We ran DFT-PBEsol on La47NbAl16 (I4/mmm, no. 139) and found that its ρ is 6.35 g/cm3, its formation energy ΔE_cp relative to the most competing phases is 35 meV atom⁻¹ and its total DOS at the Fermi energy is 1.16 per eV per atom.
When Mg3In2S6 (R3, no. 146) is calculated with r2SCAN+rVV10, the average volume per atom is 24.4 Å3/atom.
When C3H2O4 (P4_12_12, no. 92) is calculated with r2SCAN+rVV10, the m_h (∥ ab) is 36 mₑ and the c-axis hole mass m_h,c is 7.7 mₑ.
We ran DFT (r2SCAN) on NbRhSi (Pnma, no. 62) (remark: without LO-TO splitting) and found that its ω_max(Γ) is 413 1/cm.